Calculated properties

Crystal & Symmetry & Functional & Result \\
\hline
Ag3 Cl8 Pt1 & C222, no. 21 & r2SCAN+rVV10 & nearest neighbours (Pt–Cl) 2.33 Å; nearest neighbours (Ag–Cl) 2.52 Å \\
Ti3GaC & Cmcm & MACE-MPA-0 (machine-learned potential) & formation energy -0.68 eV/atom \\
Ag1 Ca1 S3 Y1 & C2/m, no. 12 & DFT-r2SCAN & hole mass (along b) 0.30 m_e; hole mass (along c) 0.67 m_e; hole mass (normal to the bc plane) 30 m_e \\
caesium hexafluorouranate(V) & R$\bar{3}$, no. 148 & SevenNet-0 (machine-learned potential) & elastic constant C44 6.83 GPa; Poisson's ratio (Hill average) 0.253; longitudinal speed of sound in a polycrystal 2.528 km/s; transverse speed of sound in a polycrystal 1.454 km/s; elastic Debye temperature 174.5 K \\
BaSrCuGe3 & Fmmm & DFT-r2SCAN & electrons per atom (filled shells, Ba 5p) 6.0; band centre from the Fermi level (filled shells, Ba 5p) -13.68 eV; electrons per atom (filled shells, Cu 3d) 9.8; band centre from the Fermi level (filled shells, Cu 3d) -3.21 eV; electrons per atom (filled shells, Ge 4s) 1.5; band centre from the Fermi level (filled shells, Ge 4s) -8.67 eV \\
Hf2 N9 Ta4 W2 & Amm2, no. 38 & DFT-r2SCAN & bulk modulus 269 GPa \\
CuNi2Br6 & P-1 & r2SCAN+U+rVV10 & nearest neighbours (Cu–Br) 2.42 Å; nearest neighbours (Ni–Br) 2.52 Å \\
C3 Ga3 Ta2 V4 & C2/c, no. 15 & DFT-r2SCAN & calculated band gap with spin-orbit coupling 0.00 eV \\